DFT results

Within DFT-r2SCAN, amorphous NiWBP (atomic ratio Ni:W:B:P = 42:35:15:8) (remark: a learned potential made the glass) is found to have a vibrational entropy S_vib at 300 K of 3.48 k_B per atom and a zero-point vibrational energy of 43.8 meV/atom.

amorphous SiTe2Se was studied in r2SCAN+rVV10 (remark: a learned potential made the glass), where its vibrational entropy S_vib at 300 K equals 4.99 k_B per atom and its zero-point vibrational energy equals 30.5 meV/atom.

amorphous Sb34Ge5Se56S5 was studied in r2SCAN+rVV10 (remark: a learned potential made the glass), where its vibrational entropy S_vib at 300 K equals 5.26 k_B per atom and its zero-point vibrational energy equals 23.7 meV/atom.

amorphous NiWB (atomic ratio Ni:W:B = 63:20:17) was studied in DFT-r2SCAN (remark: a learned potential made the glass), where its vibrational entropy S_vib at 300 K equals 3.34 k_B per atom and its zero-point vibrational energy equals 44.8 meV/atom.

Within r2SCAN+rVV10, amorphous Si–Al–O–N (29.9 at.% Si, 10 at.% Al, 30.6 at.% O and 29.4 at.% N) (remark: a learned potential made the glass) is found to have a vibrational entropy S_vib at 300 K of 1.41 k_B per atom and a zero-point vibrational energy of 105 meV/atom.

Within r2SCAN+rVV10, amorphous GeSbS (atomic ratio Ge:Sb:S = 18:24:58) (remark: a learned potential made the glass) is found to have a vibrational entropy S_vib at 300 K of 4.20 k_B per atom and a zero-point vibrational energy of 35.6 meV/atom.

Within r2SCAN+rVV10, amorphous Si–Mg–O–N (26.4 at.% Si, 17.6 at.% Mg, 27.5 at.% O and 28.6 at.% N) (remark: a learned potential made the glass) is found to have a vibrational entropy S_vib at 300 K of 1.56 k_B per atom and a zero-point vibrational energy of 97.1 meV/atom.

Within DFT-r2SCAN, amorphous MoSiB (atomic ratio Mo:Si:B = 62:10:28) (remark: a learned potential made the glass) is found to have a vibrational entropy S_vib at 300 K of 2.84 k_B per atom and a zero-point vibrational energy of 54.6 meV/atom.

Within r2SCAN+rVV10, amorphous Si–Y–O–N (27.9 at.% Si, 12.5 at.% Y, 29.8 at.% O and 29.8 at.% N) (remark: a learned potential made the glass) is found to have a vibrational entropy S_vib at 300 K of 1.76 k_B per atom and a zero-point vibrational energy of 94.7 meV/atom.

Within r2SCAN+rVV10, amorphous Hf–Al–Zr–O–N (29.7 at.% Hf, 5.6 at.% Al, 1.9 at.% Zr, 45.9 at.% O and 17 at.% N) (remark: a learned potential made the glass) is found to have a vibrational entropy S_vib at 300 K of 2.35 k_B per atom and a zero-point vibrational energy of 70.8 meV/atom.

Within r2SCAN+rVV10, amorphous SiTeSe (atomic ratio Si:Te:Se = 31:5:64) (remark: a learned potential made the glass) is found to have a vibrational entropy S_vib at 300 K of 4.27 k_B per atom and a zero-point vibrational energy of 38.5 meV/atom.

Within r2SCAN+rVV10, amorphous Si–B–Ca–O–N (28.3 at.% Si, 4.7 at.% B, 3.3 at.% Ca, 57.4 at.% O and 6.4 at.% N) (remark: a learned potential made the glass) is found to have a vibrational entropy S_vib at 300 K of 1.67 k_B per atom and a zero-point vibrational energy of 105 meV/atom.

amorphous FeSiB (atomic ratio Fe:Si:B = 70:13:17) was studied in DFT-r2SCAN (remark: a learned potential made the glass), where its vibrational entropy S_vib at 300 K equals 2.96 k_B per atom and its zero-point vibrational energy equals 49.7 meV/atom.

Within r2SCAN+rVV10, amorphous Si–B–O–N (33.4 at.% Si, 8.3 at.% B, 16.3 at.% O and 42 at.% N) (remark: a learned potential made the glass) is found to have a vibrational entropy S_vib at 300 K of 1.23 k_B per atom and a zero-point vibrational energy of 115 meV/atom.

Within r2SCAN+rVV10, amorphous Zn79In21 oxide (remark: a learned potential made the glass) is found to have a vibrational entropy S_vib at 300 K of 2.84 k_B per atom and a zero-point vibrational energy of 57.3 meV/atom.

amorphous C:H (74 at.% C and 26 at.% H, density 1.792 g/cm³) was studied in r2SCAN+rVV10 (remark: a learned potential made the glass), where its vibrational entropy S_vib at 300 K equals 0.710 k_B per atom and its zero-point vibrational energy equals 200 meV/atom.